Calculated properties

We ran r²SCAN on double perovskite La₂ZnRhO₆ and found that its calculated energy band gap is 0.1 eV.

When BaBi₂CuS₄ [Cmcm] is calculated with r²SCAN+rVV10, the occupied Cu 3d band center relative to the Fermi level is -2.95 eV, the S 3p orbital occupancy per atom is 4.9 and the occupied S 3p band center relative to the Fermi level is -4.23 eV.

When Li₂Mg₃Ti₆O₁₆ [P2₁] is calculated with r²SCAN, the calculated energy band gap is 3.9 eV.

When Ni₈Al₂P [Immm] is calculated with r²SCAN, the Ni 3d orbital occupancy per atom is 8.9, the occupied Ni 3d band center relative to the Fermi level is -2.01 eV, the Al 3p orbital occupancy per atom is 2.6, the occupied Al 3p band center relative to the Fermi level is -4.01 eV, the P 3p orbital occupancy per atom is 3.8 and the occupied P 3p band center relative to the Fermi level is -5.74 eV.

When 1L-GeSe/ZrC (100) is calculated with r²SCAN+rVV10 (remark: the sheet didn't stay whole), the unrelaxed work of adhesion is 0.871 J/m², the interlayer spacing at the contact is 2.946 Å, the contact work function is 3.971 eV and the vacuum level change (sheet-covered minus bare surface) is 0.471 eV.

When CdZn₄S₃Te₂ [R3m] (-0.75% biaxial strain in the (11-20) plane) is calculated with GGA-PBEsol, the E_strained − E_unstrained is 0.886 meV/atom and the half-trace of the in-plane stress tensor (compression negative) is -0.799 GPa.

When substitutional Mg on the Ho site (Mg_Ho) in CsHoZnTe₃ [Cmcm] (in the growth that favours it most) is calculated with r²SCAN+rVV10 with HSE06 band edges (remark: further charges may be stable), the E_form (EF at midgap) is -0.13 eV.

We ran r²SCAN with HSE06 band edges on a F interstitial (Fᵢ) in Ba₂WO₃F₄ [Cc] and found that its ZPL energy for electron capture by the 0 charge state is 3.51 eV, its relaxation energy E_rel (electron capture, initial charge 0) is 1.82 eV, its PL peak position for radiative electron capture by the 0 charge state is 1.70 eV and its emission bandwidth at 300 K for electron capture by a center of charge 0 is 0.82 eV.